Formula	Symmetry	System	Functional	Remark	Result
NbTiBa₂O₆	Fm3̄m	-	r2SCAN+SOC	doubtful	DOS within ~0.4 eV of EF 0.212 states/eV per atom
TaNb7AsP7	P2	neutral Nb vacancy (site 1 of 5), 32-atom cell	HSE06	-	DOS within ~0.4 eV of EF 0.301 states/eV per atom
K4W2OCl10	Fmmm	-	OFR2	-	DOS within ~0.4 eV of EF 0.619 states/eV per atom
Cu₂GeS₃	Imm2	B incorporated on the Ge sublattice, site fraction 1/5	r²SCAN	-	DOS within ~0.4 eV of EF 0.225 states/eV per atom
WNbC₂	Pmm2	+3% uniaxial deformation along [100], cell otherwise fixed	BEEF-vdW	-	DOS within ~0.4 eV of EF 0.552 states/eV per atom
Ni4CuAgIn6	P2/m	+0.8% uniaxial strain along [100]	vdW-DF2	-	DOS within ~0.4 eV of EF 0.459 states/eV per atom
HfTa2C	Cmmm	Cmmm order with 67% unlike pairs	LDA	-	DOS within ~0.4 eV of EF 0.519 states/eV per atom
UCaSi₄	Pmma	superlattice, 2/2 stacking	PBEsol+SOC	not the ground state	DOS within ~0.4 eV of EF 1.035 states/eV per atom; maximum local spin moment 0.943 μ_B; largest magnitude of the atomic orbital moment μL 1.228 μ_B
Sn₂AuPdLa	P1̄	neutral antisite Pd on the Au sublattice, calculated in a cell of 30 atoms	HSE06	-	DOS within ~0.4 eV of EF 0.368 states/eV per atom
Sc₅SbTe₄	I4/m	S incorporated on the Te sublattice, site fraction 1/12	r²SCAN	-	DOS within ~0.4 eV of EF 0.618 states/eV per atom
Rh₂RuYC	P4/mmm	neutral vacancy on the Y sublattice, calculated in a cell of 30 atoms	PBEsol	doubtful: the average over energy may be far from the value at the Fermi level itself, and can even change the other way	DOS within ~0.4 eV of EF 0.679 states/eV per atom
Nb₂Hf₂C₃	P1̄	neutral Hf interstitial, calculated in a cell of 35 atoms	HSE12s	-	DOS within ~0.4 eV of EF 0.275 states/eV per atom